crystal & space group & case & functional & calculated VBM–CBM gap [eV] & experimental value \\
\hline
BaIrGe2 & R-3m & - & HSE12s & 0.0 & - \\
BeCN$_2$ & I$\bar{4}$m2, no. 119 & ε = +2% along [001], all other strain components zero & MN15-L & 4.5 & - \\
PdCa$_6$O$_8$ & Fm$\bar{3}$m, no. 225 & - & HSE & 3.3 & - \\
Cu$_3$Y$_3$CdMg$_2$ & Amm2, no. 38 & (001)-plane biaxial strain: -0.75% & HSE & 0.0 & - \\
LaSbO4 & P21/c & - & G0W0 with spin-orbit coupling & 4.6 & - \\
Pd2CuGa & P4/mmm & +0.8% biaxial strain in the (001) plane & HSE & 0.0 & - \\
ordered AuIn$_{0.5}$Al$_{0.5}$SSe & P1, no. 1 & - & HSE & 2.5 & - \\
NpIr2Ge2 & I4/mmm & - & HISS & 0.0 & - \\
InAg$_2$PdSr & Imm2, no. 44 & - & r²SCAN & 0.0 & - \\
ordered Ag$_2$Al$_{0.5}$Ga$_{0.5}$BS$_4$ & C2, no. 5 & - & HSE & 3.0 & - \\
K2SbF6 & P42/mnm & - & r²SCAN & 0.6 & - \\
BeO & F$\bar{4}$3m, no. 216 & (001)-plane biaxial strain: -3% & GLLB-SC & 10.9 & unstrained BeO (P63mc): band gap 10.5 eV (300 K, average over anisotropy) \\